Simulation summary

## monoclinic Mg₂ZnCl₆ (space group C2/m)
MACE-MPA-0+D3(BJ) (machine-learned potential) results
cell volume V (Z = 2): 389.1 Å³

## trigonal AlBNP (space group P3m1)
DFT (LDA) results
cell volume (Z = 1): 44.86 Å³

## orthorhombic CdBe₃S₃Se (space group Pmm2)
DFT (r2SCAN) results
conventional cell volume (Z = 1): 140.4 Å³

## triclinic MgSnS₃ (space group P1)
MACE-MPA-0 (machine-learned potential) results
unit cell volume: 226.6 Å³
number of formula units Z: 2
volume per atom: 22.66 Å³

## tetragonal FePd₃PtNi₃ (space group P4̄m2)
PET-OMat-S (machine-learned potential) results
unit cell volume (Z = 1): 106.7 Å³

## UMn (space group Fd-3m)
DFT (r2SCAN) results
unit cell volume: 267.7 Å³
number of atoms in the cell: 16

## cubic ordered Mo₀.₈₇₅W₀.₁₂₅ (space group Im3̄m)
DFT-PBEsol results
conventional cell volume: 245.8 Å³
number of atoms in the cell: 16

## YIn4 (space group Imma)
DFT (r2SCAN) results
unit cell volume (20 atoms): 500.6 Å³

## hexagonal Sc(BF₄)₃ (space group P6₃/m)
DFT (r2SCAN) results
unit cell volume: 354.9 Å³
number of atoms in the cell: 32

## orthorhombic ZnCd₄SeTe₄ (space group Imm2)
PET-OMat-S (machine-learned potential) results
volume of the conventional unit cell: 671.3 Å³
number of formula units Z: 2
volume per atom: 33.57 Å³

## tetragonal ordered Zr₀.₅Hf₀.₅O₂ (space group I4̄m2)
MACE-MPA-0+D3(BJ) (machine-learned potential) results
unit-cell volume: 173.1 Å³
number of atoms in the cell: 12
volume per atom: 14.43 Å³

## trigonal MgCd₂ZnS₄ (space group P3m1)
SevenNet-l3i5 (machine-learned potential) results
conventional cell volume: 191.2 Å³
number of formula units Z: 1
volume per atom: 23.90 Å³

## rhombohedral neodymium gallium oxide (NdGaO₃) (space group R3̄c)
MACE-MPA-0 (machine-learned potential) results
volume of the unit cell (hexagonal axes): 355.1 Å³
number of atoms in the cell: 30
volume per atom: 11.84 Å³

## hexagonal Mn₃Cu₃SbP₂ (space group P6̄)
DFT-PBE results
remark: not the ground state
unit cell volume: 125.7 Å³
number of formula units Z: 1

## trigonal MoAgZn₈ (space group P3̄m1)
DFT (r2SCAN) results
conventional cell volume: 290.4 Å³
number of formula units Z: 2

## Ti3AlC2 (space group P63/mmc)
DFT (r2SCAN) results
unit cell volume: 152.3 Å³
number of atoms in the cell: 12
volume per atom: 12.69 Å³

## cubic MgCr₃O₄ (space group P4̄3n)
hybrid DFT (HSE06) results
unit cell volume: 172.5 Å³
number of atoms in the cell: 16
volume per atom: 10.78 Å³

## hexagonal NbAl₅ (space group P6₃22)
PET-OMat-S (machine-learned potential) results
unit cell volume (Z = 2): 195.7 Å³
volume per atom: 16.31 Å³

## monoclinic MgMoO₃(SeO₃) (space group P2₁)
r2SCAN+rVV10 results
cell volume V (18 atoms): 221.6 Å³
volume per atom: 12.31 Å³

## hexagonal SbPoCl (space group P6₃mc)
r2SCAN+rVV10 results
cell volume (6 atoms): 190.7 Å³
volume per atom: 31.79 Å³

## trigonal Hf₂Co (space group P3̄m1)
DFT (r2SCAN) results
remark: doubtful
unit cell volume: 106.9 Å³
number of formula units Z: 2
volume per atom: 17.81 Å³

## orthorhombic AlWTiHf₂N₅ (space group Imm2)
MACE-MPA-0 (machine-learned potential) results
unit cell volume: 210.2 Å³
number of atoms in the cell: 20
volume per atom: 10.51 Å³

## orthorhombic Ba₃Al₂N₄ (space group Pnna)
hybrid DFT (HSE06) results
volume of the conventional unit cell (Z = 4): 632.5 Å³

## orthorhombic FePd₆Au₅ (space group Cmmm)
DFT (r2SCAN) results
unit-cell volume (Z = 2): 379.7 Å³

## orthorhombic MgCoCrO₄ (space group Imma)
r2SCAN+U results
unit-cell volume: 278.6 Å³
number of formula units Z: 4

## rhombohedral GaAl₄PSb₄ (space group R3m)
MS-PBEl results
volume of the conventional unit cell (hexagonal axes): 837.6 Å³
number of formula units Z: 3

## tetragonal Rb₂SrCdSb₂ (space group P4̄m2)
WC results
conventional cell volume (6 atoms): 223.7 Å³
volume per atom: 37.29 Å³

## orthorhombic AuGeSi (space group Pmm2)
DFT (r2SCAN) results
unit cell volume (Z = 2): 135.7 Å³

## orthorhombic Ga₃AlN₂P₂ (space group Cmm2)
HISS results
conventional cell volume (16 atoms): 240.3 Å³

## InAlAsSb (space group Pmn21)
DFT (r2SCAN) results
unit cell volume: 230.5 Å³
number of formula units Z: 2
volume per atom: 28.81 Å³

## Cd5HgS6 (space group P3m1)
PET-OMat-S (machine-learned potential) results
unit cell volume (12 atoms): 315.8 Å³
volume per atom: 26.31 Å³

## orthorhombic barium zirconium selenide (BaZrSe₃) (space group Pnma)
DFT (r2SCAN) results
unit-cell volume (20 atoms): 570.4 Å³
volume per atom: 28.52 Å³